Computed values

DFT (r2SCAN) run on WAlSi (space group I4mm) finished: DOS at EF with SOC = 0.44 per eV per atom, binding energy per atom relative to free atoms (SOC included) = 5.45 eV per atom
DFT (r2SCAN) run on MgPtAl5 (space group P4/mmm, #123) finished: DOS at EF with SOC = 0.31 per eV per atom, binding energy per atom relative to free atoms (SOC included) = 3.92 eV per atom
DFT (r2SCAN) run on LaZrIr (space group P4/nmm, #129) finished: DOS at EF with SOC = 1.10 per eV per atom, binding energy per atom relative to free atoms (SOC included) = 6.03 eV per atom
DFT (r2SCAN) run on RhAuAl2 (space group Cm, #8) finished: DOS at EF with SOC = 0.29 per eV per atom
DFT (r2SCAN) run on Ce5PuP6 (space group C2/m, #12) finished: DOS at EF with SOC = 1.15 per eV per atom
DFT (r2SCAN) run on Sr2Au4ZnAl3 (space group P-4m2, #115) finished: DOS at EF with SOC = 0.48 per eV per atom
DFT (r2SCAN) run on WFeIr2 (space group I4/mmm) finished: DOS at EF with SOC = 0.53 per eV per atom, binding energy per atom relative to free atoms (SOC included) = 6.49 eV per atom
DFT (r2SCAN) run on La2MgIr3Sn4 (space group P-4m2) finished: DOS at EF with SOC = 0.60 per eV per atom
DFT (r2SCAN) run on FePd6Au (space group P4/mmm, #123) finished: DOS at EF with SOC = 0.78 per eV per atom
DFT (r2SCAN) run on ScIr2Ga (space group Fm-3m) finished: DOS at EF with SOC = 0.10 per eV per atom
DFT (r2SCAN) run on BaIr2Ga2 (space group I4/mmm, #139) finished: DOS at EF with SOC = 0.26 per eV per atom
DFT (r2SCAN) run on YSc2MgAu4 (space group R-3m, #166) finished: DOS at EF with SOC = 0.43 per eV per atom